{"compound": "Pt3Ag", "space_group": "P4/mmm", "method": "DFT-PBEsol", "basal-plane resistivity scaling figure of merit (ρ_0λ) [10⁻¹⁶ Ω m²]": 5.146, "out-of-plane (c-axis) ρλ product [10⁻¹⁶ Ω m²]": 8.609}
{"compound": "Pd2InSn intermetallic", "space_group": "P4/mmm", "method": "DFT-PBEsol", "basal-plane resistivity scaling figure of merit (ρ_0λ) [10⁻¹⁶ Ω m²]": 10.63, "out-of-plane (c-axis) ρλ product [10⁻¹⁶ Ω m²]": 12.67, "Poisson's ratio (Hill)": 0.400, "polycrystalline longitudinal sound velocity [km s⁻¹]": 3.977, "transverse sound velocity v_t of the polycrystalline aggregate [km s⁻¹]": 1.626, "elastic Debye temperature θ_D [K]": 210.7}
{"compound": "NiAuSn2 intermetallic", "space_group": "P-3m1", "method": "r2SCAN+rVV10", "basal-plane resistivity scaling figure of merit (ρ_0λ) [10⁻¹⁶ Ω m²]": 9.170, "out-of-plane (c-axis) ρλ product [10⁻¹⁶ Ω m²]": 13.96}